Simulation summary

Crystal  Space group  Case  Theory  Cubic anharmonic force as a percentage of the harmonic force at classical thermal displacements  Four-phonon scattering as a percentage of all scattering of heat-carrying phonons  Wave-like tunneling share of κL in percent
CdI2-type silicon disulfide  P-3m1, No. 164  for T = 300 K  r²SCAN+rVV10  13  4  1
Ca2HoO6Ta  P2_1/c, No. 14  for T = 600 K  r2SCAN meta-GGA  22  24  41
F7FeSr2  P2_1/c, No. 14  for T = 300 K  r²SCAN+U  19  9  37
AuP  Imma  at 600 K  r2SCAN meta-GGA  23  32  1